* monoclinic HfO2 (P21/c), N on O's site next to interstitial F: HSE06 (remark: N_O–F_i can rearrange into a lower defect; F_i can rearrange into a lower defect) pair binding energy (Fermi level in the middle of the gap, positive = bound) -0.12 eV, pair binding energy (Fermi level at the conduction band minimum, positive = bound) -0.12 eV